First-principles data

DFT-r2SCAN predicts that Ta8CN7 in Fm-3m, #225 has a states at the Fermi level per eV per atom of its element (Ta 5d) of 0.62, a states at the Fermi level per eV per atom of its element (C 2p) of 0.15 and a states at the Fermi level per eV per atom of its element (N 2p) of 0.13. r2SCAN+rVV10 predicts that K3LaNd2Te6 in C2/m, #12 has a hole mass (along b) of 0.46 m_e, a hole mass (along a) of 0.46 m_e and a hole mass (normal to the ab plane) of 2.1 m_e. DFT-r2SCAN predicts that Cd4MgSe2Te3 in Imm2, #44 has a mean electron effective mass of 0.12 electron masses. revPBE gives Fe4O5 in Cmcm, #63 a formation energy of -0.99 eV per atom. DFT-HSE06 predicts that trilithium antimonide in Fm-3m, #225 has a calculated band gap of 1.19 eV. In the lab, Li3Sb (Fm-3m) shows a band gap of 1.25 eV (β). r2SCAN+rVV10 predicts that the Im-3m W(111)/Pnma SnS(100) interface (remark: this method failed a lab check: work of separation) has a work of separation of 2.43 J/m². DFT-r2SCAN predicts that Rb2LiGaF6(11-20) surface in R-3m, #166 (top layer 2 F, then Rb2LiGaF2) has a surface energy of 0.40 J/m². MACE-MPA-0 (machine-learned potential) gives ordered Na0.5Li0.5S in I-4m2, #119 a volume of 25.4 Å³ per atom.